Computed values

Crystal, Symmetry, Method, Remark, Result
ordered Mg₁.₅Zn₀.₅Ag, Cmmm, AM05, doubtful: it includes the strain energy of another functional's geometry, E_form -0.18 eV per atom
R-3m NaYS2(0001) on F-43m BAs(111)B, -, r²SCAN+rVV10, -, interface separation energy 0.362 J/m^2; shortest interatomic distance across the interface 2.86 Å
HgTmCsS₃, Cmcm, HSE06, 4f levels left out, calculated Eg (direct) 3.06 eV
NiPtB₂, Pmn2₁, PET-OMat-S (machine-learned potential), -, lowest ω_opt(Γ) (< 0 if imaginary) 88.12 cm⁻¹
ScCuLa₂S₅, Cmc2₁, r²SCAN, -, ΔE_hull 16 meV/atom; cohesive energy 5.47 eV per atom; D_calc 4.76 g/cm^3
V4SiC2S, P-6m2, rSCAN, -, E_form -0.73 eV per atom
Au(111)/W-ended W₂B(001), -, r²SCAN+rVV10, -, work of interfacial separation per unit area 3.86 J/m^2; Wad (capped at 2γ_metal) 2.45 J/m^2; contact angle θ 0 °; interfacial separation 2.27 Å
Cu₂Pt₇Sr₃, R3̄m, r²SCAN, "metallic, and in good metals electrons carry most of the heat", Pugh's ductility index (B/G) 2.44; longitudinal speed of sound 4.05 km s⁻¹; speed of sound (transverse waves) 2.09 km s⁻¹; Debye-averaged speed of sound 2.34 km s⁻¹; Debye temperature 262 K; amorphous limit of the lattice thermal conductivity 0.65 W/m·K